Calculated properties

## CuZnCr₄Se₈ (F-43m)
r²SCAN results
remark: without LO-TO splitting
highest Γ-point phonon frequency: 285 cm^-1

## Ba₂HgS₃ (Pnma)
r²SCAN+rVV10 results
highest lattice vibrational frequency: 291 cm^-1
frequency of the uppermost LO branch as q → 0: 291 cm^-1
centroid of the phonon DOS: 139 cm^-1
first-moment Debye temperature: 266 K
width of the widest forbidden frequency range between phonon bands: 0 cm^-1
vibrational energy at 0 K: 25.8 meV atom⁻¹

## Pm-3m VRh3(110) on P42/nmc ZrO2(100), fit 2
r²SCAN+rVV10 with HSE06 band edges results
remark: this method failed a lab check: a barrier's change between two metals on one substrate
n-type SBH: 1.80 eV
p-type SBH: 3.90 eV

## P₂S₇ (P2₁/c), at 300 K
r²SCAN+rVV10 results
cutoff frequency for 50% of the phonon heat transport: 37 cm^-1
cutoff frequency for 90% of the phonon heat transport: 199 cm^-1